formula & space group & functional & conventional cell volume [Å³] & number of atoms in the cell \\
\hline
GaAs (gallium arsenide) & P4₂/mnm & CHGNet 0.3.0 (machine-learned potential) & 199.7 & 8 \\